Calculated properties

Cu2Mg3(AsO4)3 [C2/c] | r2SCAN+U | nearest neighbours (As–O) 1.68 Å | nearest neighbours (Cu–O) 1.88 Å | nearest neighbours (Mg–O) 2.04 Å